DFT results

Compound & Symmetry & Case & Theory & Remark & Result \\
\hline
C$_{12}$H$_{17}$N$_{3}$O$_{2}$ & P-1, no. 2 & - & r2SCAN+rVV10 & - & m$_{e}$* at 13° from b 1.6 m_e; conduction-band effective mass at 5° from [111] 5.7 m_e \\
Rb$_{2}$GeO$_{2}$S & P-1, no. 2 & - & hybrid DFT (HSE06) & - & calculated bandgap 4.2 eV \\
NiAs-type scandium monotelluride & - & - & hybrid DFT (HSE06) & - & calculated bandgap 0.0 eV \\
AlGaSr$_{2}$Se$_{5}$ & Cmc2$_{1}$, no. 36 & - & r2SCAN+rVV10 & - & volume 25 Å³/atom \\
FeCeSi & P4/nmm, no. 129 & - & DFT (r2SCAN) & - & average Bader volume of Ce 23.2 Å^3; average Bader volume of Fe 13.2 Å^3; average Bader volume of Si 20.2 Å^3 \\
Ti$_{3}$O$_{3}$N$_{2}$ & Cm, no. 8 & point defect V$_{N}$, on the 2a site, fractional coordinates 0.82, 0, 0.06 & r2SCAN with HSE06 band edges & further charges may be stable & ε(+3/+2) − E$_{v}$ 2.86 eV; E$_{c}$ − ε(+3/+2) 0.12 eV \\
Zn$_{11}$AuSr & C2/m, no. 12 & - & DFT (r2SCAN) & - & reflectance at a wavelength of 450 nm 72 %; reflectance at a wavelength of 550 nm 72 %; reflectance at a wavelength of 633 nm 72 %; reflectance at a wavelength of 650 nm 72 % \\
Ag3AuC4N4S4 & Pm & - & DFT (r2SCAN) & doubtful: the cell and its end members may not have kept one structure & mixing enthalpy with respect to Pnnm AgCNS and Pnnm AuCNS 8.927 meV/atom \\
La6As2TeSe3 & C2/m & - & r2SCAN+rVV10 & - & wavelength at the reflectance minimum 690 nm; dip reflectance 8 % \\
InTa$_{4}$ & C2/m, no. 12 & - & r2SCAN+SOC & - & density of states within about 0.2 eV of the Fermi energy 0.880 states/eV per atom \\
WTiZnBa$_{3}$O$_{9}$ & P6$_{3}$mc, no. 186 & - & DFT (r2SCAN) & - & formation energy relative to the convex hull 9 meV/atom; crystal binding energy relative to isolated atoms 5.98 eV atom⁻¹; mass per unit volume 6.83 g/cm^3; formation energy per atom including spin-orbit coupling -2.927 eV atom⁻¹ \\
Rb2PaNp3O12 & P1 & - & DFT (r2SCAN) & - & hole mass along an axis tilted 3° from [110] 6.7 m_e; hole effective mass m$_{h}$* at 15° from the (001) normal 28 m_e \\
SnMg$_{2}$Cl$_{6}$ & P-31m, no. 162 & - & r2SCAN + SOC & - & valence-band spin-splitting energy 0.00 meV; linear-in-k valence-band spin-splitting parameter 0.00 eV Å; conduction band spin-splitting energy 0.00 meV; linear spin-splitting coefficient of the conduction band 0.00 eV Å \\
P6/mmm NbAu2(10-10) on I4/mcm CuAl2(110) & - & - & r2SCAN+rVV10 & - & work of interfacial separation 3.48 J/m²; minimum interfacial distance 2.62 Å; contact potential difference (CPD) -0.490 eV \\
La3Mg3Pt2Cu & P-62m & - & DFT (r2SCAN) & - & EPC constant λ 0.48; share of the total EPC constant due to the three lowest-frequency phonon branches 18 %; superconducting critical temperature T$_{c}$ 0.59 K; superconducting Tc from anisotropic theory 0.61 K; McMillan T$_{c}$ 0.67 K; Tc (Allen-Dynes) 0.69 K \\
PoSbBr & P3m1, no. 156 & 2D slab, layer count 3 & r2SCAN+D3(BJ) & - & cleaving energy 0.6 J/m² \\
Ti3GeO7 & P21/m & - & r2SCAN+U & - & calculated logarithmic volume derivative of the minimum direct bandgap 0.65 eV; bulk modulus under hydrostatic loading 147 GPa \\
Zn$_{3}$Ni$_{8}$La$_{3}$ & Immm, no. 71 & - & DFT (r2SCAN) & - & calculated bandgap 0.0 eV \\
Ca$_{2}$C$_{2}$I & P-1, no. 2 & - & DFT (r2SCAN) & - & calculated bandgap 0.0 eV \\
InOBr & Pmmn & Zn on In's site & r2SCAN+rVV10, against HSE06's band edges & - & acceptor charge transition level referenced to the VBM 1.36 eV; deepest defect level measured from the nearest band edge 1.36 eV \\
Pt$_{3}$La$_{2}$Ge & Fmmm, no. 69 & - & DFT (r2SCAN) & - & wavelength at the reflectance minimum 540 nm; dip reflectance 41 % \\
KSrBr3 & R-3 & - & r2SCAN+rVV10 & - & m$_{e}$* 0.39 m_e \\
Ti$_{4}$YN$_{5}$ & P2$_{1}$/m, no. 11 & - & DFT (r2SCAN) & - & mass per unit volume 5.60 g/cm^3; decomposition energy ΔE$_{d}$ (compound minus competing phases) 83 meV/atom; crystal binding energy relative to isolated atoms 6.54 eV atom⁻¹; N(E$_{F}$) 0.38 per eV per atom \\
3R beta-CuCNS & - & point defect Mo$_{Cu}$, site fraction 1/8 & DFT (r2SCAN) & - & unit-cell edge length a 3.811 Å; cell length c 16.31 Å; average nearest-neighbor distance at the doped site 1.988 Å; lattice volume change on a per-atom basis 0.815 % \\
RhIrMnHf & F-43m, no. 216 & - & DFT (LDA) & - & heat of formation -0.5 eV atom⁻¹ \\
Ni3CuSn3 & Cm & (010) surface, 10.1 Å film & DFT (PBEsol) & - & density of states within about 0.2 eV of the Fermi energy 0.687 states/eV per atom \\
Al$_{4}$Pt$_{2}$Ti & R-3m, no. 166 & - & SevenNet-l3i5 (machine-learned potential) & - & c$_{44}$ 41.14 GPa; Hill-averaged Poisson ratio 0.366; polycrystalline longitudinal sound velocity 4.918 km s⁻¹; speed of sound (shear waves, polycrystal) 2.259 km s⁻¹; Debye temperature derived from elastic moduli 301.4 K \\
PdPt$_{6}$Fe & P4/mmm, no. 123 & - & DFT (PBEsol) & doubtful & MAE per atom (> 0 for easy axis) 0.104 meV/atom \\
Cu2Sb-type manganese aluminum germanide & - & point defect In$_{Al}$, site fraction 1/8 & DFT (r2SCAN) & - & substitutional energy 0.9 eV \\
Cu2Zn3(AsO4)4 & P1 & - & r2SCAN shifted to the HSE06 gap & - & calculated onset energy in excess of the band gap E$_{g}$ 0.04 eV; absorption threshold for vertical transitions at α = 10 μm⁻¹ 2.31 eV; direct contribution to the absorption coefficient at 589 nm 0.00 per μm; ideal solar cell efficiency η (thickness L = 0.5 μm, direct absorption) 19.5 % \\
TaLaPb$_{2}$O$_{6}$ & R-3, no. 148 & - & CAM-B3LYP & without LO-TO splitting & highest optical phonon frequency at Γ 782 cm^-1 \\
rhombohedral Ba$_{3}$As$_{2}$O$_{8}$(0001) grown on hexagonal ZnO(11-20) & - & - & r2SCAN+rVV10 & - & work of interfacial separation 0.770 J/m²; minimum interfacial distance 2.04 Å; interface dipole Δ -1.90 eV \\